formula; symmetry; method; heat capacity Cv at 50 K [J/(mol K)]; heat capacity Cv at 100 K [J/(mol K)]; heat capacity Cv at 200 K [J/(mol K)]; heat capacity Cv at 298 K [J/(mol K)]; heat capacity Cv at 600 K [J/(mol K)]; heat capacity Cv at 1000 K [J/(mol K)]
trigonal BiAlTeO6; #163; r²SCAN; 27.0; 62.1; 123.3; 162.9; 205.2; 216.9
triclinic YMnGeO5; #2; r²SCAN+U; 20.0; 60.0; 117.6; 148.8; 183.2; 193.6
tetragonal Ag2BeSiSe4; #82; r²SCAN; 71.2; 120.8; 163.2; 180.0; 194.4; 197.6
CdSiN2; Pna21; r²SCAN; 11.6; 26.0; 49.2; 66.0; 87.6; 94.8